[the relaxation of a second structure type (r²SCAN)] MgCuAs [P4/nmm]: calculated Kohn–Sham gap change on transformation to the half-Heusler phase = -0.11 eV, volumetric change ΔV/V on adopting the C1_b (half-Heusler) structure = 2.9 %